We ran HSE06 hybrid DFT on Al3RuTa2 (R-3m) and found that its lowest optical phonon at the zone centre (negative if imaginary) is 91.63 cm⁻¹.
We ran r2SCAN meta-GGA on ZrSnSe3Te (P3m1) (on the lattice of ZrPtSe3Te) and found that its calculated band gap is 0.00 eV.
When Cu in an interstitial position in amorphous Sc2O3 is calculated with HSE06 hybrid DFT (remark: this method failed its lab check; a learned potential made the glass), the standard deviation over sites of the transition level above valence band (+2/+1) is 0.56 eV, the standard deviation over sites of the transition level above valence band (+1/0) is 0.25 eV, the standard deviation over sites of the transition level above valence band (0/-1) is 0.17 eV and the standard deviation over sites of the transition level above valence band (+1/-1) is 0.17 eV.
When the (102) face of PtSe (P4_2/mmc) is calculated with r2SCAN meta-GGA (remark: may be polar), the surface energy is 0.85 J/m².
We ran r2SCAN+rVV10 on Pm-3n Nb3Sn(111) on P-3m1 TiSe2(0001) and found that its work of separation is 1.85 J/m², its shortest distance across is 2.51 Å and its contact potential is -1.79 eV.
When In3ZnTi4 (P4/mmm) is calculated with r2SCAN meta-GGA (remark: metallic, and in good metals electrons carry most of the heat), the bulk over shear modulus is 1.57, the longitudinal sound speed is 5.27 km/s, the transverse sound speed is 3.10 km/s, the mean sound speed is 3.43 km/s, the Debye temperature is 389 K and the minimum lattice thermal conductivity is 0.92 W/(m K).
When C3H2K2O5 (P2_1/c) is calculated with r2SCAN+rVV10, the distance to the next valence band is 0.00 eV.
When AuNa3Cl6 (P2_1/c) is calculated with r2SCAN+rVV10, the energy above hull is 44 meV/atom, the cohesive energy is 2.96 eV/atom, the density is 3.33 g/cm³ and the formation energy with spin-orbit coupling is -1.460 eV/atom.
When costibite (cobalt antimony sulfide) is calculated with r2SCAN + spin-orbit coupling (remark: The undoped crystal's own electrons and holes change the coefficient by 10 μV/K or more up to 10²⁰ per cm³ at 300 K, up to 10²⁰ at 600 K and up to 10²⁰ at 900 K, and the second set's often at heavier doping and lower temperature too. Those values, of which some even have their sign reversed, hang on the overlap, and on giving electrons and holes the same relaxation time. r2SCAN can close a real gap. HSE06 gives these bands a gap of 0.58 eV), the undoped Seebeck coefficient with scattering by density of states (300 K) is 54 μV/K, the undoped Seebeck coefficient with scattering by density of states (600 K) is 51 μV/K and the undoped Seebeck coefficient with scattering by density of states (900 K) is 47 μV/K.
When monolayer WSe2 stacked on monolayer HfNCl is calculated with r2SCAN+rVV10 with HSE06 band edges (remark: this method failed a lab check: barrier for holes), the hole barrier from the lower sheet into the upper is -2.244 eV.
When Ni2CuAgF8 (Cmmm) is calculated with r2SCAN+U (remark: has imaginary modes), the most imaginary phonon frequency is -60 cm-1.
We ran r2SCAN meta-GGA on AcSnH (Cmcm) and found that its reflectance (450 nm) is 45 %, its reflectance (550 nm) is 42 %, its reflectance (633 nm) is 43 % and its reflectance (650 nm) is 43 %.
We ran r2SCAN+rVV10 on a hexagonal Nb2GaC(0001)/cubic Ge(111) stack (remark: this method failed a lab check: work of separation) and found that its work of separation is 3.20 J/m².
When Mn2BaSi2O7 (C2/c) is calculated with r2SCAN+U, the bulk over shear modulus is 2.04, the longitudinal sound speed is 5.17 km/s, the transverse sound speed is 2.81 km/s, the mean sound speed is 3.14 km/s, the Debye temperature is 389 K and the minimum lattice thermal conductivity is 1.0 W/(m K).
When CrNi2Rh3 (Cmmm) is calculated with r2SCAN meta-GGA, the electrons per atom (filled shells, Cr 3d) is 4.9, the band centre from the Fermi level (filled shells, Cr 3d) is -2.46 eV, the electrons per atom (filled shells, Ni 3d) is 8.7, the band centre from the Fermi level (filled shells, Ni 3d) is -2.26 eV, the electrons per atom (filled shells, Rh 4d) is 8.3 and the band centre from the Fermi level (filled shells, Rh 4d) is -3.03 eV.
We ran r2SCAN meta-GGA on Pd5MgCaP2 (P4/mmm) and found that its colour CIELAB (L*) is 83, its colour CIELAB (a*) is 1, its colour CIELAB (b*) is 5 and its colour CIELAB (C*) is 6.
When Zr(0001)/1L-MoS2 is calculated with r2SCAN+rVV10, the unrelaxed work of separation is 3.199 J/m², the spacing is 1.803 Å, the work function of the contact is 4.422 eV and the change of vacuum level on adding the sheet is 0.471 eV.
We ran r2SCAN meta-GGA on Pd6Y2B (R-3m) and found that its field gradient Vzz (B) is -0.46 ×10²¹ V/m², its field gradient's asymmetry (B) is 0.00, its quadrupole coupling size (B) is 0.450 MHz and its highest NQR line (B) is 0.225 MHz.
We ran r2SCAN meta-GGA on AlRhNiTi (F-43m) and found that its nearest neighbours (Ni–Al) is 2.59 Å, its nearest neighbours (Ti–Ni) is 2.59 Å and its nearest neighbours (Ti–Rh) is 2.59 Å.
We ran r2SCAN+rVV10 with HSE06 band edges on a film of hexagonal Pt2B(0001) on half-Heusler TaRuSb(110) (remark: this method failed a lab check: a barrier's change between two metals on one substrate) and found that its electron barrier is 0.58 eV and its hole barrier is 0.67 eV.
We ran r2SCAN+U and HSE06 on PtNiBi2O6 (R3) and found that its electronic permittivity is 6.58, its ionic permittivity is 26.5, its refractive index is 2.57, its birefringence is 0.073, its reflectance below the gap is 0.193 and its electronic polarisability is 19.5 Å³ per formula unit.
When the (115) face of Cu4Ni15Ta (P4/mmm) is calculated with r2SCAN meta-GGA, the adsorption energy of H2O by r2SCAN is -0.97 eV, the adsorption energy of NH3 by r2SCAN is -1.31 eV and the adsorption energy of H2O less that of NH3 by r2SCAN is 0.348 eV.
We ran HSE06 + spin-orbit coupling on InAs/InAs0.375P0.625 on InAs0.625P0.375(001) and found that its electron barrier from the first layer into the second is 0.291 eV, its hole barrier from the first layer into the second is 0.260 eV, its calculated first layer's gap is 0.312 eV and its calculated second layer's gap is 0.864 eV.
When W6TiTa (Cmmm) is calculated with DFT (PBEsol), the elastic Debye temperature is 331.8 K.
We ran r2SCAN meta-GGA on RhMnTlSe3 (Cmcm) and found that its formation energy is -0.58 eV per atom.
When Pd8La2P (Amm2) is calculated with r2SCAN meta-GGA, the field gradient Vzz (La) is -4.39 ×10²¹ V/m², the field gradient's asymmetry (La) is 0.88, the quadrupole coupling size (La) is 21.9 MHz, the highest NQR line (La) is 4.30 MHz, the field gradient Vzz (P) is 2.34 ×10²¹ V/m² and the field gradient's asymmetry (P) is 0.08.
When an O vacancy paired with an O vacancy in alpha-beryllium oxide is calculated with HSE06 hybrid DFT (remark: v_O–v_O(-4) may not be converged), the metastable transition level above valence band (-3/-4) is 8.52 eV and the metastable transition level below conduction band (-3/-4) is 1.06 eV.
We ran r2SCAN meta-GGA on AgAcS2 (P2_1/c) and found that its band centre from the valence band top (filled shells, S 3p) is -2.17 eV.
When ZnPtPd6 (P4/mmm) is calculated with r2SCAN meta-GGA, the states at the Fermi level is 1.32 per eV per atom.
We ran r2SCAN shifted to the HSE06 gap on TcCaO4Br (C2/m) and found that its refractive index at 589 nm (at 51° from a) is 1.93, its refractive index at 589 nm (at 23° from c) is 1.94 and its refractive index at 589 nm (along b) is 1.96.
We ran r2SCAN meta-GGA on strontium gallate (P2_1) and found that its mean Bader basin volume (Sr) is 17.6 Å³, its mean Bader basin volume (Ga) is 9.0 Å³ and its mean Bader basin volume (O) is 16.4 Å³.
When Sn3Hg3Th2 (Pmmm) is calculated with r2SCAN meta-GGA, the plasma frequency is 5.02 eV, the rms Fermi velocity is 6.98 ×10⁵ m/s, the resistivity times mean free path is 14.8 ×10⁻¹⁶ Ω m², the lowest plasma frequency is 4.81 eV, the highest plasma frequency is 5.27 eV and the resistivity times mean free path along best axis is 13.7 ×10⁻¹⁶ Ω m².